Computed values

crystal; space group; case; functional; remark; result
PdCa4N2; Cmcm; Si_N defect, in the growth environment that most promotes this defect; r²SCAN with HSE06 band edges; -; "E_f(q = +3, EF = E_VBM) 3.13 eV; E_f(q = +2, EF = E_VBM) 2.99 eV; E_f(q = -1, EF = E_VBM) 4.51 eV"
ordered ZnTe0.8S0.2; P3m1; (21-30) face; r²SCAN+rVV10; -; surface formation energy 0.4 J/m²
Co5Ti; Cmmm; -; DFT-PBEsol; -; magnetic moment per atom 0.9 μB per atom
TiTl2RbI6; P1; -; r²SCAN+U+rVV10; -; "electric field gradient Vzz at Rb 1.64 ×10²¹ V/m²; ηQ(Rb) 0.17; unsigned quadrupole coupling constant (QCC) of Rb 5.31 MHz; max. NQR freq. (Rb) 2.67 MHz; electric field gradient Vzz at Ti 8.12 ×10²¹ V/m²; ηQ(Ti) 0.07"
Ca4GeO6; R-3c; -; DFT (r2SCAN); -; highest principal lattice thermal conductivity (LTC) at 300 K from an r2SCAN phonon BTE calculation 6.86 W/m·K
CuPS; Pbcn; (100) surface; DFT (r2SCAN); -; surface formation energy 0.4 J/m²
Bi2Sr4N; I4/mmm; -; r²SCAN+rVV10; -; "plasma energy 2.11 eV; root-mean-square Fermi velocity 3.36 ×10⁵ m/s; interconnect figure of merit ρλ 38.4 ×10⁻¹⁶ Ω m²; ωp,min 1.69 eV; largest principal value of ωp 2.29 eV; product of resistivity and electron mean free path along the most favourable axis 32.8 ×10⁻¹⁶ Ω m²"
ordered Mg0.5Zn0.5Se; Cm; N_Se defect, 2a (0.44, 0, 0.8), allowed μi giving the lowest defect ΔHf; r²SCAN+rVV10 with HSE06 band edges; further charges may be stable; formation energy with the Fermi level at midgap 1.49 eV
V2O3F; Cmcm; at a temperature of 300 K; r²SCAN+U; -; "cutoff frequency for 50% of the phonon heat transport in 100 nm grains 132 cm^-1; cutoff frequency for 90% of the phonon heat transport in 100 nm grains 317 cm^-1"
Ti2PbO6; C2/m; Ti_i defect; DD-RSH-CAM; further charges may be stable; "transition level (3+/4+) above Ev 2.68 eV; transition level (3+/4+) below Ec 0.15 eV; triple donor level (2+/3+) above Ev 2.75 eV; triple donor level (2+/3+) below Ec 0.09 eV; double donor level (+/2+) above Ev 2.80 eV; double donor level (+/2+) below Ec 0.04 eV"
MoSe2/SnSb2Te4 heterobilayer; -; -; HSE06 with r²SCAN's spin-orbit shift; -; "calculated band gap of SnSb2Te4 0.585 eV; calculated band gap of MoSe2 1.795 eV"
ordered Rb0.5Li0.5Cl; Cmcm; -; r²SCAN+rVV10; -; "u_rms(Cl) along a at 298 K 0.150 Å; Cl rms displacement from equilibrium along b, ⟨u_b²⟩^(1/2), at 298 K 0.152 Å; u_rms of Cl along c at 298 K 0.185 Å"
YCuS2; C2/m; -; HSE12s; -; minimum optical phonon frequency ω_min at the Γ point (imaginary modes negative) 75.30 cm^-1
ZnSc2GdN; P4/mmm; -; DFT-PBEsol; -; K0 100 GPa
2H-NbS2; P63/mmc; -; optB86b-vdW; -; magnetic moment per atom 0.0 μB per atom
BiInPt2; P-6m2; -; r²SCAN+rVV10; -; magnetic moment per atom 0.0 μB per atom